First-principles data

Compound & Space group & Functional & Remark & Result \\
\hline
tetragonal Ca$_7$Ge$_3$N$_2$ (1 0 1) surface & I4/mmm & r²SCAN & perhaps lowered by a distortion & specific surface energy 0.57 J m⁻² \\
cubic TaFe$_2$Ru & F-43m & r²SCAN & - & mean Bader effective charge Q$_B$ of Ta 1.14 e; mean Bader effective charge Q$_B$ of Fe -0.01 e; mean Bader effective charge Q$_B$ of Ru -1.13 e \\
monoclinic Ti$_2$TeSe$_3$ & Pm & r²SCAN+rVV10 & - & C$_{11}$ 102 GPa; C$_{12}$ 25.9 GPa; C$_{13}$ 11.4 GPa; C$_{22}$ 101 GPa; C$_{23}$ 12.8 GPa; C$_{33}$ 36.0 GPa \\
film of cubic LuPd(100) on rock-salt KF(100) & - & r²SCAN+rVV10 & this method failed a lab check: work of separation & W$_{sep}$ 0.462 J m⁻² \\